GAM gives Mn8Cr [I4/mmm] (remark: doubtful: a missing or small moment may come from starting with too little spin, or none) a unit-cell volume of 192.9 Å³ and a number of formula units Z of 2.

LDA gives PbSn3Si [R3m] a cell volume (hexagonal axes) of 923.6 Å³, a number of formula units Z of 6 and a volume per atom of 30.79 Å³.

HSE06 predicts that AlGaBaO4 [C2] has a conventional cell volume (Z = 4) of 431.5 Å³.

r2SCAN predicts that bcc Rb has a cell volume of 189.3 Å³ and a number of atoms in the cell of 2.

PET-OMAD-S (machine-learned potential) predicts that InGaO3 [Cm] has a unit cell volume (20 atoms) of 239.8 Å³.

r2SCAN gives BeFe3TaHf [P-3m1] a unit cell volume of 158.0 Å³ and a number of formula units Z of 2.

PBE predicts that PtIrRuW [Pmm2] has a unit cell volume (Z = 1) of 59.41 Å³.

PBEsol predicts that AgZnCaSi2 [I-4m2] has a unit cell volume of 179.3 Å³, a number of atoms in the cell of 10 and a volume per atom of 17.93 Å³.

r2SCAN predicts that ZrGeSb [P4/nmm] has a unit-cell volume (6 atoms) of 127.2 Å³.

MACE-MPA-0 (machine-learned potential) gives BiPbAsO5 [P-1] a unit cell volume (Z = 2) of 276.8 Å³ and a volume per atom of 17.30 Å³.

PBEsol predicts that BiCaS2Cl [C2/m] has a cell volume (Z = 4) of 514.4 Å³.

r2SCAN predicts that ZnAgPS2O2 [C2] has a unit-cell volume of 249.1 Å³ and a number of formula units Z of 2.

PBE+D3(BJ) gives zinc-blende AlP [F-43m] a cell volume (Z = 4) of 162.5 Å³.

LAK gives CdZn3O4 [P-4m2] a cell volume V of 107.2 Å³, a number of formula units Z of 1 and a volume per atom of 13.40 Å³.

r2SCAN predicts that SnGa2Te [I-42d] has a unit cell volume of 480.3 Å³ and a number of atoms in the cell of 16.

r2SCAN gives TiGeRuO6 [Cmm2] a cell volume (Z = 16) of 1453 Å³.

rev-vdW-DF2 predicts that ordered GeS0.5Se0.25Te0.25 [Pm] has a cell volume (8 atoms) of 188.3 Å³ and a volume per atom of 23.54 Å³.

r2SCAN predicts that LuAlTa2O8 [Cmmm] has a cell volume of 276.2 Å³ and a number of atoms in the cell of 24.

r2SCAN gives Na6SiO8 [P2_1/m] a cell volume of 408.6 Å³ and a number of atoms in the cell of 30.

r2SCAN gives Ga3Ni20B6 [Fm-3m] a cell volume of 1125 Å³ and a number of atoms in the cell of 116.

r2SCAN gives ReO3 [P6/mmm] a conventional cell volume of 173.2 Å³ and a number of atoms in the cell of 12.

PBEsol gives CdMgNa4 [I422] a cell volume V of 369.0 Å³ and a number of formula units Z of 2.

rVV10 predicts that Sb2SSe2 [R3m] has a cell volume (hexagonal axes) of 406.9 Å³ and a number of formula units Z of 3.

r2SCAN gives AgLaAs2 [Pbcm] a unit cell volume (Z = 8) of 737.0 Å³.

HSE06+D3 gives Heusler SnNbNi2 a cell volume (Z = 4) of 220.6 Å³.

r2SCAN predicts that Ga6ZrDy [Fm-3m] has a cell volume of 574.7 Å³ and a number of atoms in the cell of 32.

HSE06 predicts that HgIn4Sb4S [R3m] has a unit cell volume (hexagonal axes) of 1004 Å³, a number of atoms in the cell of 30 and a volume per atom of 33.47 Å³.

PBEsol predicts that InAl2Cu3Y3 [Amm2] has a cell volume V (18 atoms) of 344.3 Å³.

PBEsol predicts that ilmenite-type MgGeO3 has a unit cell volume (hexagonal axes, Z = 6) of 293.3 Å³.

PBEsol gives TiZr4LuGe4 [P4/m] a volume of the unit cell (Z = 1) of 188.0 Å³ and a volume per atom of 18.80 Å³.

PBE gives strontianite (SrCO3) [Pnma] a unit cell volume of 268.6 Å³ and a number of atoms in the cell of 20.

r2SCAN predicts that IrBaGe2 [R-3m] has a volume of the conventional unit cell (hexagonal axes, Z = 3) of 276.4 Å³.